compound; symmetry; theory; result
Hf3Si3N8; R3, #146; PET-OMat-S (machine-learned potential); "conventional cell volume (hexagonal axes) 497.9 Å³; number of atoms in the cell 42; volume per atom 11.86 Å³"
AuAgSn3; C2; GGA-PBEsol; conventional cell volume (Z = 4) 473.3 Å³
Ba3Pt2; R-3, #148; r2SCAN+rVV10; conventional cell volume (hexagonal axes, Z = 9) 1485 Å³
mullite-type Bi2Ga4O9; -; HSE06 hybrid DFT; "conventional cell volume 393.3 Å³; number of formula units Z 2; volume per atom 13.11 Å³"